DFT results

Zr solute in Ti at 550 K was studied in DFT-r2SCAN, where its grain boundary segregation free energy equals -0.159 eV, its ΔE_seg (deepest site) equals -0.223 eV and its solute misfit volume equals 6.159 Å3.